Computed values

formula & symmetry & theory & result \\
\hline
Tl2CaO2 & R-3m & rev-vdW-DF2 & unit cell volume (hexagonal axes, 15 atoms) 290.7 Å³ \\
orthorhombic TlCdI3 & Pnma, #62 & HSEsol & unit cell volume 712.8 Å³; number of formula units Z 4 \\
spinel CdAl2O4 & Fd-3m & TM & unit cell volume 593.0 Å³; number of atoms in the cell 56 \\
Sc2ZrPt3 & Immm & SOGGA11 & unit cell volume (Z = 2) 228.5 Å³; volume per atom 19.04 Å³ \\
tetragonal RbAuF4 & P4/mmm, #123 & SevenNet-0 (machine-learned potential) & unit cell volume 125.2 Å³; number of atoms in the cell 6; volume per atom 20.87 Å³ \\
tetragonal Zn5Re2N8 & I-4m2, #119 & r²SCAN & unit cell volume (Z = 2) 381.6 Å³; volume per atom 12.72 Å³ \\
orthorhombic NaFePO4 & Pnma, #62 & r²SCAN & unit cell volume 308.8 Å³; number of atoms in the cell 28 \\
PbMgCl6 & R3 & r²SCAN+rVV10 & unit cell volume (hexagonal axes) 624.2 Å³; number of formula units Z 3 \\
MoNb & P4/mmm & PBE & unit cell volume 34.35 Å³; number of formula units Z 1 \\
Y3Zn2Ga & P4/mmm & PET-OMAD-S (machine-learned potential) & unit cell volume 131.0 Å³; number of formula units Z 1 \\
zinc blende BeSe & F-43m, #216 & r²SCAN & unit cell volume 138.0 Å³; number of atoms in the cell 8; volume per atom 17.25 Å³ \\
tetragonal LiAgB2O4 & I-4, #82 & r²SCAN & unit cell volume 136.1 Å³; number of formula units Z 2 \\